First-principles data

Cu3VS4 (110)/yttrium chromite (100) interface; r2SCAN+rVV10; shortest interfacial contact distance: 1.86 Å
magnesium aluminate (100)/AlInAs2 (112) [zincblende (110)] interface, lattice match 4; r2SCAN+rVV10; shortest interfacial contact distance: 1.78 Å
1T'-MoTe2 (001)/cubic hafnium oxide (111) interface; r2SCAN+rVV10; shortest interfacial contact distance: 3.27 Å; interface dipole: -0.39 eV
LaRu2 (110)/yttrium fluoride (010) interface; r2SCAN+rVV10; shortest interfacial contact distance: 2.26 Å; interface dipole: 0.29 eV
Ti2AlN (0001)/hexagonal silicon nitride (10-10) interface; r2SCAN+rVV10; shortest interfacial contact distance: 2.05 Å; interface dipole: -0.526 eV
tantalum phosphide (001)/iron disulfide (100) interface; r2SCAN+rVV10; shortest interfacial contact distance: 2.34 Å
cobalt monosilicide (110)/cesium hexachloroplumbate(IV) (110) interface; r2SCAN+rVV10; shortest interfacial contact distance: 2.11 Å; interface dipole: -1.03 eV
nickel monosilicide (001)/ferroelectric orthorhombic zirconia (100) interface; r2SCAN+rVV10; shortest interfacial contact distance: 1.71 Å; interface dipole: 0.310 eV
Ti5Si4 (001)/lanthanum oxyorthosilicate (010) interface; r2SCAN+rVV10; shortest interfacial contact distance: 1.87 Å; interface dipole: 1.16 eV
silica (100) [I-42d]/rhombohedral alumina (01-12) interface, lattice match 2; r2SCAN+rVV10; shortest interfacial contact distance: 1.65 Å
cubic lanthanum (111)/SiGe (110) interface; r2SCAN+rVV10; shortest interfacial contact distance: 2.82 Å; interface dipole: -1.36 eV
zirconium dihydride (101)/InGa3N4 (010) [wurtzite (11-20)] interface; r2SCAN+rVV10; shortest interfacial contact distance: 2.21 Å; interface dipole: -0.49 eV